DFT results

DFT (r2SCAN) gives BiInO3 (C2/c) a hull distance of 30 meV per atom, a cohesion energy of 4.18 eV per atom, a density ρ of 8.43 g/cc and a formation energy with SOC of -1.453 eV per atom.

DFT (r2SCAN) gives CuScSnSe3 (P21/m) a hull distance of 37 meV per atom, a cohesion energy of 4.11 eV per atom, a density ρ of 5.68 g/cc and a formation energy with SOC of -0.982 eV per atom.

DFT (r2SCAN) gives Ba3Y2F12 (P4/mbm) a hull distance of 30 meV per atom, a cohesion energy of 5.80 eV per atom and a density ρ of 5.09 g/cc.

r2SCAN+U+rVV10 predicts that CoP2F12 (P-1) has a hull distance of 16 meV per atom and a density ρ of 3.53 g/cc.